Computed values

formula & method & remark & Schottky barrier Φ$_n$ [eV] & Schottky barrier Φ$_p$ [eV] \\
\hline
A15 Cr$_3$Si(111)/trigonal ZrS$_2$(0001) & r2SCAN+rVV10 with HSE06 band edges & this method failed a lab check: a barrier's change between two metals on one substrate & 0.239 & 1.43 \\
Y$_3$Si$_5$/Si(111), with Zr segregated at the interface & r2SCAN with HSE06 band edges & this method failed its lab check & 0.14 & 0.98 \\